DFT results

Within HSE06 + SOC, Mg3Si2Sr (C2/m) is found to have a undoped Seebeck coefficient with scattering by density of states (300 K) of -4 μV/K, a undoped Seebeck coefficient with scattering by density of states (600 K) of 3 μV/K and a undoped Seebeck coefficient with scattering by density of states (900 K) of 8 μV/K.

Within r²SCAN+U, Tutton salt K2Co(SeO4)2·6H2O is found to have a bulk over shear modulus of 2.49, a longitudinal sound speed of 3.99 km/s, a transverse sound speed of 2.04 km/s, a mean sound speed of 2.29 km/s, a Debye temperature of 305 K and a minimum lattice thermal conductivity of 0.90 W/(m K).

CrRh5 (Cmmm) was studied in DFT-PBEsol, where its lowest optical phonon at the zone centre (negative if imaginary) equals 148.1 cm⁻¹.

NaYTeSe (R3m) was studied in r²SCAN+rVV10, where its electron mass (in the ab plane) equals 0.45 m_e and its electron mass (along c) equals 0.68 m_e.

La2SeSCl2 (Pmn21) was studied in DFT-PBEsol, where its static dielectric constant equals 19.5.

Fe3Mn (Pmma) was studied in MACE-MPA-0 (machine-learned potential), where its shear modulus (Hill average) equals 81.43 GPa, its Young's modulus (Hill average) equals 201.6 GPa, its highest zone-centre vibration of the computed cell equals 238.5 cm⁻¹, its energy relative to the Fm-3m order equals -3.829 meV/atom, its Poisson's ratio (Hill average) equals 0.238 and its longitudinal speed of sound in a polycrystal equals 5.405 km/s.

Within DFT-r2SCAN, Ba on Zr's site in amorphous ZrO2 (mean over sites) (remark: the same calculation in HSE06 failed its lab check; a learned potential made the glass) is found to have a transition level above valence band (0/-1) of 1.07 eV, a transition level above valence band (-1/-2) of 0.78 eV and a transition level above valence band (0/-2) of 0.92 eV.

CsVP2S7 (C2) was studied in DFT-r2SCAN, where its gap slope with pressure equals -22.8 meV/GPa, its calculated gap slope with log volume equals 0.30 eV, its calculated least direct gap slope with log volume equals 0.37 eV, its log moment slope with log volume equals 0.09 and its hydrostatic bulk modulus equals 13.1 GPa.

Y8RhGe3Te4 (R-3m) was studied in r²SCAN+rVV10, where its absorption of a small sphere in water (400 to 700 nm) equals 14 μm²/μm³ and its absorption of a small sphere in water (700 to 1350 nm) equals 5.1 μm²/μm³.

Within DFT-r2SCAN, Nb3Cr (R-3m) is found to have a density of 8.16 g/cm³.

GeO3Si (R-3) was studied in HSE06+D3, where its formation energy equals -1.53 eV/atom.

Within DFT-r2SCAN, Na2O4U(010) (Pbam) is found to have a surface ionization energy of 5.27 eV.

RbCaF3(100) [Pm-3m] covered by Ni3P(100) [I-4] was studied in r²SCAN+rVV10, where its shortest distance across equals 1.98 Å and its interface dipole equals 2.04 eV.

In3MgSr (I-4m2) was studied in DFT-r2SCAN, where its mean Bader basin volume (Sr) equals 22.2 Å³, its mean Bader basin volume (Mg) equals 8.9 Å³ and its mean Bader basin volume (In) equals 36.2 Å³.

Within r²SCAN+U, F12NiRb2Rh3 (R-3m) is found to have a states at the Fermi level of 0.27 per eV per atom.

Within PBE0, zircon-type LuO4P (I41/amd) is found to have a calculated band gap of 8.74 eV. Measurements on it find a band gap of 8.3 eV.

Within SCAN+rVV10, TeTi3 (Pm-3n) is found to have a volume of 17.2 Å³/atom.

Fe2LaO6Sr (R32) was studied in r²SCAN+U, where its field gradient Vzz (Sr) equals 2.17 ×10²¹ V/m², its field gradient's asymmetry (Sr) equals 0.00, its quadrupole coupling size (Sr) equals 16.0 MHz, its highest NQR line (Sr) equals 2.67 MHz, its field gradient Vzz (La) equals 5.16 ×10²¹ V/m² and its field gradient's asymmetry (La) equals 0.00.

Y2RhGa3 (Cm) was studied in DFT-r2SCAN, where its plasma frequency equals 3.77 eV, its rms Fermi velocity equals 4.26 ×10⁵ m/s, its resistivity times mean free path equals 16.0 ×10⁻¹⁶ Ω m², its lowest plasma frequency equals 3.21 eV, its highest plasma frequency equals 4.55 eV and its resistivity times mean free path along best axis equals 12.1 ×10⁻¹⁶ Ω m².

Within DFT-r2SCAN, Nb2Ta13 (P42/mnm) is found to have a formation energy of 0.00 eV/atom.

Within DFT-r2SCAN, AgGa2Zn5 (I4/mmm) is found to have a field gradient Vzz (Ag) of -7.35 ×10²¹ V/m², a field gradient's asymmetry (Ag) of 0.00, a field gradient Vzz (Ga) of -4.28 ×10²¹ V/m², a field gradient's asymmetry (Ga) of 0.50, a quadrupole coupling size (Ga) of 17.7 MHz and a highest NQR line (Ga) of 9.20 MHz.

Within DFT-r2SCAN, C14 Laves phase Cd2Yb is found to have a bulk modulus of 52 GPa.

CrV2O7 (I-4m2) (double counting: following, bands: pbesol, kelvin: 600) was studied in PBEsol+DMFT at 600 K, where its magnetic ions' share of the states at the poorer edge of the gap by DMFT, taken as 0 if there is no gap or a wide band sets it equals 0.00 %.

Hf3Sn3Ti2 (P63/mcm) was studied in DFT-r2SCAN, where its bulk modulus equals 124 GPa.